C15 ZrW$_{2}$ by r2SCAN -> cell volume V 444.2 Å³, number of formula units Z 8
Mn8O in Fm-3m by LDA (remark: doubtful: the cell isn't fully relaxed) -> volume of the unit cell 349.2 Å³, number of formula units Z 4